Computed values

crystal; symmetry; functional; result
hexagonal Ba2 I6 Sr1; #189; r2SCAN+rVV10; "one-dimensional r.m.s. amplitude of vibration of barium atoms at 298 K 0.132 Å; one-dimensional r.m.s. amplitude of vibration of strontium atoms at 298 K 0.153 Å; one-dimensional r.m.s. amplitude of vibration of iodine atoms at 298 K 0.141 Å"
Ta6S; P-1; r²SCAN; "one-dimensional r.m.s. amplitude of vibration of tantalum atoms at 298 K 0.062 Å; one-dimensional r.m.s. amplitude of vibration of sulfur atoms at 298 K 0.070 Å"
monoclinic ordered W0.25Mo0.75; #10; r²SCAN; "one-dimensional r.m.s. amplitude of vibration of tungsten atoms at 298 K 0.049 Å; one-dimensional r.m.s. amplitude of vibration of molybdenum atoms at 298 K 0.051 Å"
orthorhombic B1 Ga1 O4 Sr1; #56; r²SCAN; "one-dimensional r.m.s. amplitude of vibration of strontium atoms at 298 K 0.093 Å; one-dimensional r.m.s. amplitude of vibration of gallium atoms at 298 K 0.085 Å; one-dimensional r.m.s. amplitude of vibration of boron atoms at 298 K 0.095 Å; one-dimensional r.m.s. amplitude of vibration of oxygen atoms at 298 K 0.111 Å"
Na3GaS3; P21/c; r²SCAN; "one-dimensional r.m.s. amplitude of vibration of sodium atoms at 298 K 0.166 Å; one-dimensional r.m.s. amplitude of vibration of gallium atoms at 298 K 0.120 Å; one-dimensional r.m.s. amplitude of vibration of sulfur atoms at 298 K 0.145 Å"
orthorhombic Cd1 Pt3; #65; r²SCAN; "one-dimensional r.m.s. amplitude of vibration of platinum atoms at 298 K 0.073 Å; one-dimensional r.m.s. amplitude of vibration of cadmium atoms at 298 K 0.074 Å"
rhombohedral Ba1 H1 P1; #160; r²SCAN; "one-dimensional r.m.s. amplitude of vibration of barium atoms at 298 K 0.111 Å; one-dimensional r.m.s. amplitude of vibration of phosphorus atoms at 298 K 0.117 Å; one-dimensional r.m.s. amplitude of vibration of hydrogen atoms at 298 K 0.199 Å"
luzonite-type In3GaAs4; P-43m; r2SCAN+rVV10; "one-dimensional r.m.s. amplitude of vibration of indium atoms at 298 K 0.106 Å; one-dimensional r.m.s. amplitude of vibration of gallium atoms at 298 K 0.102 Å; one-dimensional r.m.s. amplitude of vibration of arsenic atoms at 298 K 0.097 Å"
monoclinic Ni(H2PO4)2·2H2O; #14; r2SCAN+U+rVV10; "one-dimensional r.m.s. amplitude of vibration of nickel atoms at 298 K 0.086 Å; one-dimensional r.m.s. amplitude of vibration of hydrogen atoms at 298 K 0.159 Å; one-dimensional r.m.s. amplitude of vibration of phosphorus atoms at 298 K 0.090 Å; one-dimensional r.m.s. amplitude of vibration of oxygen atoms at 298 K 0.119 Å"
monoclinic F1 O4 V1 Zr1; #12; r²SCAN; "one-dimensional r.m.s. amplitude of vibration of zirconium atoms at 298 K 0.071 Å; one-dimensional r.m.s. amplitude of vibration of vanadium atoms at 298 K 0.069 Å; one-dimensional r.m.s. amplitude of vibration of oxygen atoms at 298 K 0.105 Å; one-dimensional r.m.s. amplitude of vibration of fluorine atoms at 298 K 0.119 Å"
rhombohedral C3 N6 Y2; #167; r²SCAN; "one-dimensional r.m.s. amplitude of vibration of yttrium atoms at 298 K 0.091 Å; one-dimensional r.m.s. amplitude of vibration of carbon atoms at 298 K 0.106 Å; one-dimensional r.m.s. amplitude of vibration of nitrogen atoms at 298 K 0.122 Å"
monoclinic B3 K2 O8 Sb1; #14; r²SCAN; "one-dimensional r.m.s. amplitude of vibration of potassium atoms at 298 K 0.122 Å; one-dimensional r.m.s. amplitude of vibration of antimony atoms at 298 K 0.066 Å; one-dimensional r.m.s. amplitude of vibration of boron atoms at 298 K 0.081 Å; one-dimensional r.m.s. amplitude of vibration of oxygen atoms at 298 K 0.100 Å"
hexagonal Na1 Nb1 S2; #194; r²SCAN; "one-dimensional r.m.s. amplitude of vibration of sodium atoms at 298 K 0.107 Å; one-dimensional r.m.s. amplitude of vibration of niobium atoms at 298 K 0.061 Å; one-dimensional r.m.s. amplitude of vibration of sulfur atoms at 298 K 0.073 Å"
triclinic Ba4 Co3 Nb1 O12; #1; r2SCAN+U; "one-dimensional r.m.s. amplitude of vibration of barium atoms at 298 K 0.078 Å; one-dimensional r.m.s. amplitude of vibration of cobalt atoms at 298 K 0.056 Å; one-dimensional r.m.s. amplitude of vibration of niobium atoms at 298 K 0.056 Å; one-dimensional r.m.s. amplitude of vibration of oxygen atoms at 298 K 0.079 Å"
triclinic Co1 Gd7 I12; #1; r2SCAN+rVV10; "one-dimensional r.m.s. amplitude of vibration of gadolinium atoms at 298 K 0.111 Å; one-dimensional r.m.s. amplitude of vibration of cobalt atoms at 298 K 0.094 Å; one-dimensional r.m.s. amplitude of vibration of iodine atoms at 298 K 0.135 Å"
Si-III; -; r²SCAN; one-dimensional r.m.s. amplitude of vibration of silicon atoms at 298 K 0.081 Å
monoclinic C2H5N3OS; #14; r2SCAN+rVV10; "one-dimensional r.m.s. amplitude of vibration of carbon atoms at 298 K 0.150 Å; one-dimensional r.m.s. amplitude of vibration of hydrogen atoms at 298 K 0.218 Å; one-dimensional r.m.s. amplitude of vibration of oxygen atoms at 298 K 0.188 Å; one-dimensional r.m.s. amplitude of vibration of nitrogen atoms at 298 K 0.166 Å; one-dimensional r.m.s. amplitude of vibration of sulfur atoms at 298 K 0.170 Å"
orthorhombic Au3 In3 Sr1; #59; r²SCAN; "one-dimensional r.m.s. amplitude of vibration of strontium atoms at 298 K 0.120 Å; one-dimensional r.m.s. amplitude of vibration of gold atoms at 298 K 0.123 Å; one-dimensional r.m.s. amplitude of vibration of indium atoms at 298 K 0.111 Å"
monoclinic Ag1 Ge2 Na5 S7; #15; r²SCAN; "one-dimensional r.m.s. amplitude of vibration of sodium atoms at 298 K 0.169 Å; one-dimensional r.m.s. amplitude of vibration of silver atoms at 298 K 0.210 Å; one-dimensional r.m.s. amplitude of vibration of germanium atoms at 298 K 0.109 Å; one-dimensional r.m.s. amplitude of vibration of sulfur atoms at 298 K 0.132 Å"
cubic Au1 Cr4 Ga1 S8; #216; r²SCAN; "one-dimensional r.m.s. amplitude of vibration of gold atoms at 298 K 0.115 Å; one-dimensional r.m.s. amplitude of vibration of gallium atoms at 298 K 0.081 Å; one-dimensional r.m.s. amplitude of vibration of chromium atoms at 298 K 0.077 Å; one-dimensional r.m.s. amplitude of vibration of sulfur atoms at 298 K 0.080 Å"
monoclinic F3 S1 V1; #14; r2SCAN+U; "one-dimensional r.m.s. amplitude of vibration of vanadium atoms at 298 K 0.103 Å; one-dimensional r.m.s. amplitude of vibration of sulfur atoms at 298 K 0.120 Å; one-dimensional r.m.s. amplitude of vibration of fluorine atoms at 298 K 0.141 Å"
tetragonal Be1 Hg1 S2; #122; r²SCAN; "one-dimensional r.m.s. amplitude of vibration of mercury atoms at 298 K 0.134 Å; one-dimensional r.m.s. amplitude of vibration of beryllium atoms at 298 K 0.098 Å; one-dimensional r.m.s. amplitude of vibration of sulfur atoms at 298 K 0.091 Å"
rhombohedral Lu4 O9 Sr3; #146; r²SCAN; "one-dimensional r.m.s. amplitude of vibration of strontium atoms at 298 K 0.090 Å; one-dimensional r.m.s. amplitude of vibration of lutetium atoms at 298 K 0.066 Å; one-dimensional r.m.s. amplitude of vibration of oxygen atoms at 298 K 0.091 Å"
cubic Fe2 N1 Zr4; #227; r²SCAN; "one-dimensional r.m.s. amplitude of vibration of zirconium atoms at 298 K 0.072 Å; one-dimensional r.m.s. amplitude of vibration of iron atoms at 298 K 0.097 Å; one-dimensional r.m.s. amplitude of vibration of nitrogen atoms at 298 K 0.069 Å"
orthorhombic CH4CsN3; #62; r2SCAN+rVV10; "one-dimensional r.m.s. amplitude of vibration of cesium atoms at 298 K 0.148 Å; one-dimensional r.m.s. amplitude of vibration of carbon atoms at 298 K 0.136 Å; one-dimensional r.m.s. amplitude of vibration of nitrogen atoms at 298 K 0.194 Å; one-dimensional r.m.s. amplitude of vibration of hydrogen atoms at 298 K 0.200 Å"
tetragonal Bi2 I1 O4 Pr1; #123; r²SCAN; "one-dimensional r.m.s. amplitude of vibration of praseodymium atoms at 298 K 0.079 Å; one-dimensional r.m.s. amplitude of vibration of bismuth atoms at 298 K 0.081 Å; one-dimensional r.m.s. amplitude of vibration of oxygen atoms at 298 K 0.088 Å; one-dimensional r.m.s. amplitude of vibration of iodine atoms at 298 K 0.121 Å"
Pt5TlSi; P4/mmm; r²SCAN; "one-dimensional r.m.s. amplitude of vibration of platinum atoms at 298 K 0.081 Å; one-dimensional r.m.s. amplitude of vibration of thallium atoms at 298 K 0.086 Å; one-dimensional r.m.s. amplitude of vibration of silicon atoms at 298 K 0.075 Å"
Sc8Te; P-62m; r²SCAN; "one-dimensional r.m.s. amplitude of vibration of scandium atoms at 298 K 0.093 Å; one-dimensional r.m.s. amplitude of vibration of tellurium atoms at 298 K 0.087 Å"
KLiMnO2; C2/m; r2SCAN+U; "one-dimensional r.m.s. amplitude of vibration of potassium atoms at 298 K 0.130 Å; one-dimensional r.m.s. amplitude of vibration of lithium atoms at 298 K 0.108 Å; one-dimensional r.m.s. amplitude of vibration of manganese atoms at 298 K 0.093 Å; one-dimensional r.m.s. amplitude of vibration of oxygen atoms at 298 K 0.104 Å"
perovskite DyGaO3; -; r²SCAN; "one-dimensional r.m.s. amplitude of vibration of dysprosium atoms at 298 K 0.064 Å; one-dimensional r.m.s. amplitude of vibration of gallium atoms at 298 K 0.059 Å; one-dimensional r.m.s. amplitude of vibration of oxygen atoms at 298 K 0.072 Å"
tetragonal C2 N1 Ti6; #136; r²SCAN; "one-dimensional r.m.s. amplitude of vibration of titanium atoms at 298 K 0.060 Å; one-dimensional r.m.s. amplitude of vibration of carbon atoms at 298 K 0.064 Å; one-dimensional r.m.s. amplitude of vibration of nitrogen atoms at 298 K 0.062 Å"
orthorhombic B3 H8 Na1; #31; r2SCAN+rVV10; "one-dimensional r.m.s. amplitude of vibration of sodium atoms at 298 K 0.199 Å; one-dimensional r.m.s. amplitude of vibration of boron atoms at 298 K 0.151 Å; one-dimensional r.m.s. amplitude of vibration of hydrogen atoms at 298 K 0.218 Å"